Task: estimate the r²SCAN result for Ba$_2$SrPd$_2$ (space group P4/mbm).
Answer: quadrupole coupling size (Sr) 23.7 MHz, highest NQR line (Sr) 3.96 MHz, field gradient Vzz (Pd) -7.06 ×10²¹ V/m², field gradient's asymmetry (Pd) 0.05, quadrupole coupling size (Pd) 113 MHz and highest NQR line (Pd) 33.8 MHz

Q: What does r²SCAN give for Mg$_5$Pd$_6$Au (space group Immm)?
A: The energy of formation is -0.7 eV per atom.

Task: estimate the r²SCAN result for ScZnGa2 (space group Cmcm).
Answer: reflectance (450 nm) 55 %, reflectance (550 nm) 54 %, reflectance (633 nm) 55 % and reflectance (650 nm) 56 %

Q: What does GGA-PBEsol give for Sn replacing Ti (Sn$_{\mathrm{Ti}}$) (site 2 of 3) in ordered Zr$_{0.5}$Ti$_{0.5}$N (space group C2) (1 of 8 replaced)?
A: The lattice constant a is 10.82 Å, the lattice constant b is 6.275 Å, the lattice constant c is 5.411 Å, the mean distance from the doped site to its 6 nearest neighbours is 2.178 Å and the change in volume per atom is 2.043 %.

Q: What does vdW-DF-cx give for In$_5$GaAlAs$_7$ (space group R3m)?
A: The density of states within about 0.4 eV of the Fermi level is 0.480 states/eV per atom.

Task: estimate the r²SCAN with HSE06 band edges result for a Sb contact to GaAs(110) (remark: this method failed a lab check: a barrier's change between two contacts on one III–V crystal; this method failed a lab check: a barrier's change between two nitrides or other such compounds on Si or Ge).
Answer: electron barrier 0.605 eV and hole barrier 0.621 eV
In experiments on Sb on GaAs, the Schottky barrier for electrons is 0.86 eV (300 K) and the Schottky barrier for holes is 0.58 eV (p-type, 0.4 ML Ga interlayer).

Q: What does r²SCAN give for monoclinic PuAc2Ba3N6 (space group #12)?
A: The energy above hull is 34 meV/atom, the cohesive energy is 4.77 eV/atom, the density is 8.20 g/cm³ and the formation energy with spin-orbit coupling is -1.046 eV/atom.

Q: What does SCAN+rVV10 give for Ti$_4$MoN$_5$ (space group I4/mmm) (remark: doubtful: it includes the strain energy of another functional's geometry)?
A: The energy of formation is -1.7 eV per atom.

Task: estimate the r²SCAN+rVV10 result for amorphous Hf67Y33 oxynitride with 22% N (remark: a learned potential made the glass).
Answer: harmonic heat capacity (100 K) 0.128 J/(g K), harmonic heat capacity (150 K) 0.188 J/(g K), harmonic heat capacity (200 K) 0.234 J/(g K), harmonic heat capacity (250 K) 0.268 J/(g K), harmonic heat capacity (300 K) 0.293 J/(g K) and harmonic heat capacity (400 K) 0.324 J/(g K)

Q: What does r²SCAN+rVV10 give for ZnSn$_2$F$_6$ (space group C2/m)?
A: The volume is 14 Å³ per atom.

Task: estimate the r²SCAN result for AgAuNb2S4 (space group P-3m1).
Answer: interband onset 0.72 eV, sunlight absorbed by an opaque piece 61 %, daylight through a 10 nm film 39 %, width of hyperbolic range 0.00 eV and mean interband ε2 from 800 to 2500 nm 6.6

Q: What does HSE06+SOC give for electrons in the conduction band of ordered ZnSn$_{0.5}$Si$_{0.5}$As$_2$ (space group I$\bar{4}$)?
A: The Seebeck coefficient at 900 K (doping 1e+18 per cm³) is -518 μV/K, the Seebeck coefficient at 900 K (doping 1e+19 per cm³) is -336 μV/K, the Seebeck coefficient at 900 K (doping 1e+20 per cm³) is -202 μV/K and the Seebeck coefficient at 900 K (doping 1e+21 per cm³) is -109 μV/K.

Q: What does r²SCAN give for ScTi2Se4 (space group C2/m)?
A: The Curie Weiss temperature is 206 K.

Q: What does GGA-PBEsol give for MgIrP (space group P$\bar{6}$m2)?
A: The lowest optical phonon at the zone centre (negative if imaginary) is 171.7 cm⁻¹.

Q: What does r²SCAN+rVV10 and HSE06 give for Rb3FeS3 (space group P21/c)?
A: The highest polar longitudinal frequency is 377 cm-1.

Q: What does DD-RSH-CAM give for Bi$_4$Ti$_3$O$_{12}$ (bismuth titanate) (space group I4/mmm)?
A: The computed band gap by DD-RSH-CAM is 3.44 eV.
When Bi4Ti3O12 (phase not stated) is measured, the band gap is 3.1 eV.